Q: What does PET-OMAD-S (machine-learned potential) give for Ga6P5As [Pmm2]?
A: The volume of the conventional unit cell is 246.1 Å³, the number of atoms in the cell is 12 and the volume per atom is 20.51 Å³.

Q: What does LDA give for Sc5Ag4Al intermetallic [P4/mmm]?
A: The volume of the conventional unit cell is 185.8 Å³, the number of formula units Z is 1 and the volume per atom is 18.58 Å³.

Task: estimate the PET-OMat-S (machine-learned potential) result for Cu2NiAl3 intermetallic [P4/mmm].
Answer: volume of the conventional unit cell (6 atoms) 76.58 Å³

Task: estimate the PET-OMAD-S (machine-learned potential) result for Pb2SeTe [P4/mmm].
Answer: volume of the conventional unit cell 124.5 Å³ and number of formula units Z 1

Q: What does MACE-MPA-0 (machine-learned potential) give for AuInSb [R-3m]?
A: The volume of the conventional unit cell (hexagonal axes, 18 atoms) is 467.2 Å³.

Q: What does GFN1-xTB (tight binding) give for In4AlN5 (indium aluminum nitride) [R3m]?
A: The volume of the conventional unit cell (hexagonal axes) is 490.7 Å³, the number of formula units Z is 3 and the volume per atom is 16.36 Å³.

Task: estimate the r2SCAN+D3(BJ) result for InGaAlP3 (indium gallium aluminum phosphide) [P3m1].
Answer: volume of the conventional unit cell 131.5 Å³ and number of formula units Z 1

Q: What does r2SCAN give for In2WO3 (indium tungsten oxide) [P-1]?
A: The volume of the conventional unit cell is 1179 Å³ and the number of formula units Z is 12.

Q: What does PBE+U give for MnTi2O4 [Fd-3m]?
A: The volume of the conventional unit cell is 647.4 Å³ and the number of atoms in the cell is 56.

Task: estimate the r2SCAN+U result for CdCrF5 (cadmium chromium fluoride) [C2/c].
Answer: volume of the conventional unit cell 387.5 Å³, number of formula units Z 4 and volume per atom 13.84 Å³

Q: What does PBEsol give for MgRh2Si [Cmcm]?
A: The volume of the conventional unit cell (16 atoms) is 225.4 Å³.

Q: What does PBE give for Ti3O6B [P63/m]?
A: The volume of the conventional unit cell (20 atoms) is 218.2 Å³.

Q: What does PBEsol give for Ba4Bi2S (barium bismuth sulfide) [I4/mmm]?
A: The volume of the conventional unit cell is 603.3 Å³ and the number of atoms in the cell is 14.

Q: What does r2SCAN+rVV10 give for PbCdSe2 (lead cadmium selenide) [P3m1]?
A: The volume of the conventional unit cell is 224.3 Å³ and the number of formula units Z is 2.

Q: What does MACE-MPA-0 (machine-learned potential) give for LiGaO2 [R-3m]?
A: The volume of the conventional unit cell (hexagonal axes, Z = 3) is 135.4 Å³ and the volume per atom is 11.28 Å³.

Task: estimate the PBEsol result for ZrPtSi (zirconium platinum silicide) [Pnma].
Answer: volume of the conventional unit cell 192.7 Å³ and number of formula units Z 4